compound & space group & functional & occupied As 4s band center relative to the Fermi level [eV] & 4p-projected electron count per As site in the occupied bands & occupied As 4p band center relative to the Fermi level [eV] \\
\hline
La$_2$SiAs & Cmcm & r2SCAN+rVV10 & -10.21 & 3.7 & -2.29 \\